Task: estimate the HSE06+D3(BJ) result for monoclinic C₈H₆S₂ (#14).
Answer: calculated direct gap E_g,dir 3.533 eV

Q: What does r²SCAN give for Zr5Ge3 (P63/mcm)?
A: The volumetric expansion from zero-point vibrations relative to the static lattice is 0.31 % of volume, the equilibrium volume at 300 K is 20.01 Å³ per atom, the density at 300 K is 6.99 g/cc, the static bulk modulus is 128 GPa, the bulk modulus B at 0 K is 126 GPa and the bulk modulus B at 300 K is 124 GPa.
In the lab, it shows a density of 7.29 g/cm³ (Mn5Si3 type, x-ray density).

Q: What does r2SCAN+rVV10 give for a-Zr–Y–Hf–O–N (20.1 at.% Zr, 12.5 at.% Y, 5.3 at.% Hf, 47.2 at.% O and 14.9 at.% N) (remark: a learned potential made the glass)?
A: The material density is 5.858 g/cc, the elastic modulus is 129.353 GPa, the mean cationic coordination number ⟨CN⟩ is 5.965, the mean bond length is 2.189 Å and the formation energy is -3.205 eV/atom.

Task: estimate the EAM (force field) result for monoclinic FeCoPt₂Ni₃ (#10).
Answer: bulk modulus B_0 176 GPa